First-principles data

With r²SCAN, we obtain for tetragonal B12LaSr (#123) (remark: metallic, and in good metals electrons carry most of the heat) a Pugh's ductility index (B/G) of 1.27, a P-wave velocity VP of 9.16 km s⁻¹, a speed of sound (transverse waves) of 5.67 km s⁻¹, a mean sound speed of 6.26 km s⁻¹, a Debye temperature of 855 K and a minimum lattice thermal conductivity of 2.4 W/(m K). Calculations on the (10-11) surface of hexagonal Ba5Bi3 (#193) (outermost layer Bi, subsurface half a plane of Ba and Ba) with r2SCAN+rVV10 yield a change in distance of the outermost Bi atoms from the slab midplane on relaxation of -0.82 angstrom.